Simulation summary

With r2SCAN, we obtain for NaNbNi2Sb2 in No. 122 a magnetic moment per atom of 0.00 μ_B/atom.